{"compound": "orthorhombic Sr₂IrSn₆", "space_group": "No. 38", "method": "DFT-r2SCAN", "D(EF) with spin-orbit interaction [per eV per atom]": 0.48}
{"compound": "tetragonal TaNbRu₄Cu₂", "space_group": "No. 139", "method": "DFT-PBEsol", "enthalpy of formation [eV atom⁻¹]": -0.10}
{"compound": "orthorhombic Pt₃Pb₂Se₂", "space_group": "No. 63", "method": "DFT-r2SCAN", "Vzz(Se) [×10²¹ V/m²]": -5.78, "Se quadrupolar asymmetry parameter ηQ": 0.60}
{"compound": "Ba2PtGe", "space_group": "P21/m", "method": "DFT-r2SCAN", "solar absorptance of an opaque sample [%]": 57, "luminous transmittance of a 10 nm thick film [%]": 37, "hyperbolic bandwidth [eV]": 0.00, "average interband dielectric loss factor ε″ over the 800–2500 nm band": 16}
{"compound": "Ba2Ir2Sn2N", "space_group": "C2/m", "method": "DFT-r2SCAN", "Vzz(Ba) [×10²¹ V/m²]": -6.38, "Ba quadrupolar asymmetry parameter ηQ": 0.58, "abs(CQ) for Ba [MHz]": 36.4, "frequency of the uppermost Ba NQR line [MHz]": 19.2, "Vzz(Sn) [×10²¹ V/m²]": -14.7, "Sn quadrupolar asymmetry parameter ηQ": 0.84}
{"compound": "WO3", "space_group": "Pbcn", "system": "-3% biaxial strain in the (001) plane, other dimensions held", "method": "DFT-PBEsol", "strain-induced change in total energy [meV per atom]": 9.723, "average in-plane stress (tensile positive) [GPa]": -3.338}
{"compound": "orthorhombic sodium zinc orthosilicate", "space_group": "No. 33", "method": "DFT-r2SCAN", "frequency of the strongest IR mode [1/cm]": 893, "integrated IR intensity (strongest peak) [km/mol]": 709, "total IR intensity [km/mol]": 3809, "highest LO frequency of the IR-active modes [1/cm]": 997}
{"compound": "tetragonal MgPdHg₂", "space_group": "No. 139", "method": "DFT-r2SCAN", "theoretical density [g/cm^3]": 11.99, "cohesive energy of the solid [eV atom⁻¹]": 1.96, "electronic density of states at the Fermi level N(EF) [per eV per atom]": 0.304}
{"compound": "tetragonal La₂Pd₃AgZn₄", "space_group": "No. 115", "method": "DFT-r2SCAN", "lightness (L*)": 80, "CIELAB a*": -2, "b* value": 5, "C* (CIELAB color)": 6}
{"compound": "trigonal V₂CS₂", "space_group": "No. 164", "system": "two-dimensional structure, 2 layers", "method": "DFT (LDA)", "cleavage energy [J m⁻²]": 0.28}
{"compound": "monoclinic CuAlSeS", "space_group": "No. 9", "system": "holes", "method": "HSE06 + SOC", "Seebeck coefficient at 600 K and a carrier concentration of 1e+18 cm⁻³ [μV K⁻¹]": 630, "Seebeck coefficient at 600 K and a carrier concentration of 1e+19 cm⁻³ [μV K⁻¹]": 434, "Seebeck coefficient at 600 K and a carrier concentration of 1e+20 cm⁻³ [μV K⁻¹]": 255, "Seebeck coefficient at 600 K and a carrier concentration of 1e+21 cm⁻³ [μV K⁻¹]": 140}
{"compound": "tetragonal WMo₃", "space_group": "No. 123", "method": "DFT-r2SCAN", "remark": "metallic, and in good metals electrons carry most of the heat", "Pugh's ratio B/G": 2.12, "P-wave velocity VP [km s⁻¹]": 6.11, "transverse wave speed cT [km s⁻¹]": 3.29, "Debye sound velocity vD [km s⁻¹]": 3.67, "θD [K]": 436, "minimal lattice thermal conductivity (k_min) [W/m·K]": 1.1}
{"compound": "cubic YSc₃O₆", "space_group": "No. 206", "system": "Zr_Y center", "method": "r2SCAN with HSE06 band edges", "no. of unpaired electrons for defect charge +1": 0.00, "no. of unpaired electrons for defect charge 0": 1, "no. of unpaired electrons for defect charge -1": 0.00}
{"compound": "triclinic CsNiOs₂O₈", "space_group": "No. 2", "method": "r2SCAN+U", "Os–O nearest-neighbor distance [angstrom]": 1.75, "Ni–O nearest-neighbor distance [angstrom]": 2.01, "Cs–O nearest-neighbor distance [angstrom]": 3.13}
{"compound": "tetragonal YAg₄Zn₂", "space_group": "No. 139", "method": "DFT-r2SCAN", "imaginary part of the interband dielectric function at 3 eV": 11, "imaginary part of the interband dielectric function at 5 eV": 4.6}
{"compound": "SrZn3(CO3)4", "space_group": "R32", "method": "DFT-r2SCAN", "m*_DOS (electrons) [m_e]": 1.7, "effective conduction band density of states (300 K) [cm^-3]": 5.6e+19, "energy separation between the two lowest conduction bands [eV]": 0.68, "hole mass [m_e]": 3.4, "valence-band density-of-states effective mass [m_e]": 3.5, "Nv at 300 K [cm^-3]": 1.7e+20}